{"formula": "trigonal MoTeSe", "sg": "#164", "xc": "r²SCAN+D4", "magnetic moment [μB/formula unit]": 0.00}